SrCaCd$_4$Sb$_4$ [C2/m] / MACE-MPA-0 (machine-learned potential) / conventional cell volume: 611.4 Å³ / number of formula units Z: 2 / volume per atom: 30.57 Å³
CuNbTe$_2$ [P2$_1$/m] / r2SCAN meta-GGA / unit cell volume: 181.4 Å³ / number of atoms in the cell: 8
Sr2Mg3Cu2 [C2/m] / r2SCAN meta-GGA / unit cell volume: 356.3 Å³ / number of formula units Z: 2
Ga3PAs2 [I-4m2] / SevenNet-l3i5 (machine-learned potential) / cell volume (12 atoms): 271.7 Å³ / volume per atom: 22.64 Å³
Y$_2$MgPd$_2$ [P4/mbm] / r2SCAN meta-GGA / unit-cell volume: 222.6 Å³ / number of atoms in the cell: 10 / volume per atom: 22.26 Å³
SrAgScTe$_3$ [Pnma] / r2SCAN+rVV10 / unit-cell volume (Z = 4): 697.0 Å³
Cs$_2$BaCd$_2$Se$_4$ [C2/m] / DFT (PBEsol) / volume of the unit cell: 615.2 Å³ / number of formula units Z: 2
Mg2CoNb2O8 [C2/c] / r2SCAN+U / volume of the unit cell: 576.2 Å³ / number of formula units Z: 4 / volume per atom: 11.08 Å³
B20 RuGe [P213] / r2SCAN meta-GGA / unit cell volume: 114.4 Å³ / number of formula units Z: 4
CaScGe$_2$ [Pmmn] / r2SCAN meta-GGA / volume of the conventional unit cell (Z = 2): 172.8 Å³ / volume per atom: 21.60 Å³
Si$_4$C$_3$Ge [P6$_3$mc] / PET-OMat-S (machine-learned potential) / volume of the conventional unit cell (Z = 2): 205.1 Å³
SrMgO$_2$ [P4/mmm] / r2SCAN meta-GGA / volume of the conventional unit cell (Z = 1): 56.02 Å³
potassium iodate (KIO$_3$) [R3c] / r2SCAN meta-GGA / volume of the conventional unit cell (hexagonal axes, Z = 6): 533.1 Å³
Cs2PdSe2 [Immm] / DFT (PBEsol) / unit-cell volume (10 atoms): 311.3 Å³
LaSiBr [P-3m1] / DFT-LDA / unit cell volume: 156.0 Å³ / number of formula units Z: 2
CuGeSiP3 [Cc] / PET-MAD-S 1.6 (machine-learned potential) / volume of the conventional unit cell (Z = 4): 444.0 Å³
Cs$_2$AgAuTiS$_4$ [C222] / PET-MAD-S 1.6 (machine-learned potential) / unit cell volume (Z = 2): 499.2 Å³
In$_2$PAs [P3m1] / DFT (PBEsol) / unit cell volume: 107.1 Å³ / number of formula units Z: 1
LiAcSe$_2$ [P3m1] / r2SCAN+rVV10 / unit cell volume: 122.0 Å³ / number of atoms in the cell: 4
Na$_3$Hg$_4$Tl$_2$ [Cccm] / r2SCAN meta-GGA / unit-cell volume (36 atoms): 916.6 Å³ / volume per atom: 25.46 Å³
ZrNbSi [P-62m] / r2SCAN meta-GGA / volume of the unit cell: 162.7 Å³ / number of atoms in the cell: 9
FrRb$_3$Se$_2$ [P-4m2] / r2SCAN meta-GGA / unit cell volume: 276.4 Å³ / number of atoms in the cell: 6 / volume per atom: 46.07 Å³
Hf$_3$Sc$_3$Ru$_4$Ga$_2$ [I4/mmm] / HSE06 hybrid DFT / volume of the conventional unit cell (24 atoms): 412.7 Å³
TaPd3 [Pmmn] / r2SCAN meta-GGA / cell volume: 121.7 Å³ / number of formula units Z: 2
Au$_2$Zr$_5$N$_4$ [P-3m1] / r2SCAN meta-GGA / unit cell volume (Z = 1): 158.7 Å³
Hf$_3$NbC$_4$ [Pm-3m] / r2SCAN meta-GGA / cell volume V (8 atoms): 97.12 Å³
Pt4Pd6LiCu [I4/mmm] / MACE-MPA-0 (machine-learned potential) / volume of the conventional unit cell: 356.8 Å³ / number of atoms in the cell: 24
Ga2Si2O7 [C2/m] / SevenNet-0 (machine-learned potential) / volume of the conventional unit cell: 237.2 Å³ / number of atoms in the cell: 22
ScNiCuAl [P-3m1] / DFT (PBEsol) / unit cell volume: 116.6 Å³ / number of formula units Z: 2
Ir$_3$NiSi$_2$ [P-4m2] / SCAN+rVV10 / cell volume V: 82.56 Å³ / number of formula units Z: 1 / volume per atom: 13.76 Å³
A15 Mo$_3$Ga / DFT (PBEsol) / cell volume V: 118.7 Å³ / number of formula units Z: 2
Pb8SSe6Te [Cmmm] / PET-OMAD-S (machine-learned potential) / unit cell volume (32 atoms): 917.9 Å³